Computed values

r2SCAN run on Ti7Bi (space group I4/mmm) finished: formation energy relative to the convex hull = 32 meV/atom, atomization energy per atom = 4.45 eV/atom, N(EF) = 0.83 per eV per atom, γ_band = 15.60 mJ/(mol K²), D_calc = 6.18 g cm⁻³, DFT+SOC formation energy = -0.047 eV/atom